First-principles data

Q: What does DFT-r2SCAN give for SrAlGeF [P4/nmm] (at 600 K)?
A: The frequency at 50% cumulative lattice thermal conductivity is 71 cm^-1 and the frequency at 90% cumulative lattice thermal conductivity is 251 cm^-1.

Task: estimate the r2SCAN+rVV10 result for O2SSb2 [P2_1/m].
Answer: VB1–VB2 splitting 0.09 eV

Q: What does DFT-r2SCAN give for In2Pt9Sb [P4/mmm]?
A: The average volume per atom is 16.3 A^3/atom.

Task: estimate the r2SCAN with HSE06 band edges result for an O atom occupying an As lattice site in AsGe2Hg2P3 [C2] (Δμ at the growth limit of lowest defect ΔH_f).
Answer: defect formation energy ΔH_D,q (q = +1, E_F = E_V) 1.35 eV, defect formation energy ΔH_D,q (q = 0, E_F = E_V) 1.83 eV and defect formation energy ΔH_D,q (q = -1, E_F = E_V) 2.87 eV

Q: What does DFT-r2SCAN give for orthorhombic lanthanum indium oxide [Pnma]?
A: The average atomic basin volume of lanthanum from Bader analysis is 18.3 Å^3, the average atomic basin volume of indium from Bader analysis is 11.3 Å^3 and the average atomic basin volume of oxygen from Bader analysis is 13.6 Å^3.

Task: estimate the MACE-MPA-0 (machine-learned potential) result for GeMn2W [P4/mmm].
Answer: elastic modulus C44 89.73 GPa, ν_H 0.301, isotropic aggregate V_P 4.530 km s⁻¹, transverse elastic wave velocity in the polycrystal 2.417 km s⁻¹ and Debye temperature (elastic) 344.4 K

Task: estimate the DFT-r2SCAN result for Mg17Sr2 [P6_3/mmc].
Answer: average on-site harmonic force constant for strontium 42 N/m and average on-site harmonic force constant for magnesium 50 N/m

Task: estimate the DFT-HSE06 result for CdRh7 [Fm-3m] (remark: without LO-TO splitting).
Answer: highest optical phonon frequency at Γ 261 cm^-1

Task: estimate the DFT-r2SCAN result for CuF7Sb [Imma].
Answer: C11 86.3 GPa, C12 23.1 GPa, C13 9.7 GPa, C22 55.0 GPa, C23 14.1 GPa and C33 9.7 GPa

Q: What does HSE06+SOC give for CB electrons in AlCuMg2Se4 [I-42m]?
A: The Seebeck coefficient at 300 K and a carrier concentration of 1e+18 cm⁻³ is -279 μV/K, the Seebeck coefficient at 300 K and a carrier concentration of 1e+19 cm⁻³ is -110 μV/K and the Seebeck coefficient at 300 K and a carrier concentration of 1e+20 cm⁻³ is -28 μV/K.

Q: What does r2SCAN+rVV10 give for InPS2Se2 [P1] (300 K)?
A: The a-axis lattice thermal conductivity is 2.6 W/m·K, the LTC along the b-axis is 2.6 W/m·K and the LTC along the c-axis is 3.2 W/m·K.

Task: estimate the r2SCAN with HSE06's shift result for melt-quenched amorphous As16Se84 (remark: a learned potential made the glass).
Answer: refractive index at 1550 nm 2.774

Task: estimate the DFT-r2SCAN result for RbK4AuSb2 [R-3m].
Answer: lowest zone-center optical phonon frequency (negative if imaginary) 37.80 cm^-1

Q: What does DFT-HSE06 give for KAgUTe3 [Cmcm]?
A: The calculated minimum direct energy gap is 1.67 eV.

Task: estimate the AM05 result for AsMnTi [P-62m] (parallel spins) (remark: doubtful: the average over energy may be far from the value at the Fermi level itself, and can even change the other way).
Answer: N(E) within ~0.2 eV of E_F 0.742 states/eV per atom

Task: estimate the r2SCAN+rVV10 result for HSi [P-3m1] (300 K).
Answer: percentage ratio of third-order to harmonic forces under classical thermal sampling 18 and four-phonon scattering as a percentage of all scattering of heat-carrying phonons 22

Q: What does DFT-PBEsol give for the (221) surface plane of L12 hafnium trialuminide [Pm-3m]?
A: The E_surf is 1.48 J m⁻².

Q: What does r2SCAN+U give for NiO6PdY2 [P2_1/c] (300 K)?
A: The phonon frequency below which 50% of the heat is carried for a grain size of 100 nm is 82 cm^-1 and the phonon frequency below which 90% of the heat is carried for a grain size of 100 nm is 245 cm^-1.

Q: What does DFT-HSE06 give for Ba3BrH5 [Cmcm]?
A: The calculated minimum direct energy gap is 3.75 eV and the calculated SOC-corrected band gap is 3.56 eV.

Q: What does DFT-r2SCAN give for rossite (CaV2O6·4H2O)?
A: The C24 is 2.9 GPa, the C25 is 3.8 GPa, the C26 is -5.8 GPa, the C34 is -12.9 GPa, the C35 is 4.0 GPa and the C36 is -5.3 GPa.

Task: estimate the DFT-r2SCAN result for In3La3Pd2Pt [P-62m].
Answer: G-modulus 23.1 GPa, Young's modulus E 63.5 GPa, Poisson's ratio (μ) 0.37, density ρ 8.93 g/cm³, B 84.1 GPa and universal anisotropy index A^U 1.8

Task: estimate the DFT-r2SCAN result for IrLa2RhSn4 [Amm2].
Answer: calculated SOC-corrected band gap 0.00 eV

Q: What does derived from the RPA on a second structure type (on r2SCAN's orbitals) give for wurtzite boron monophosphide?
A: The absolute RPA energy difference from the rock-salt structure is 1216 meV atom⁻¹.

Task: estimate the DFT-r2SCAN result for AlAuCuZr [P-6m2].
Answer: mean net atomic charge of Zr from Bader analysis 1.68 e, mean net atomic charge of Cu from Bader analysis -1.00 e, mean net atomic charge of Au from Bader analysis -2.06 e and mean net atomic charge of Al from Bader analysis 1.38 e

Task: estimate the DFT-r2SCAN result for BaCoLa2Mg [P4/mmm].
Answer: N(E_F) 0.78 per eV per atom

Q: What does r2SCAN+rVV10 shifted to the HSE06 gap give for AcCl8Na2Np [P2/m]?
A: The long-wavelength refractive index is 1.73, the electronic dielectric constant is 3.00, the refractive index at 589 nm is 1.76, the long-wavelength Δn is 0.016, the birefringence (λ = 589 nm) is 0.019 and the V-number is 46.

Q: What does r2SCAN+rVV10 give for As7F48N8O16Rh [P-1]?
A: The bulk elastic modulus is 21 GPa.

Q: What does DFT-PBEsol give for HfNb3P4 [Pm-3m]?
A: The lowest zone-center optical phonon frequency (negative if imaginary) is -98.11 cm^-1.

Q: What does DFT-r2SCAN give for the (001) surface plane of La5Si3 [I4/mcm] (a half layer of Si termination above 2 La)?
A: The Δz of surface Si (positive away from the slab center) is -0.69 Å.

Q: What does r2SCAN+rVV10 give for MnPSe4 [C2/m]?
A: The G-modulus is 22.7 GPa, the Young's modulus E is 57.0 GPa, the Poisson's ratio (μ) is 0.26, the density ρ is 5.23 g/cm³, the B is 29.9 GPa and the universal anisotropy index A^U is 6.6.

Q: What does DFT-r2SCAN give for dhcp praseodymium [P6_3/mmc]?
A: The NN Pr–Pr separation is 3.71 Å.

Q: What does DFT-r2SCAN give for As2LaPd2 [P4/nmm]?
A: The V_zz(La) is -1.40 ×10²¹ V/m², the η_Q(La) is 0.00, the modulus of the lanthanum nuclear quadrupole coupling e²Qq/h is 6.98 MHz and the highest nuclear quadrupole resonance frequency of lanthanum is 1.49 MHz.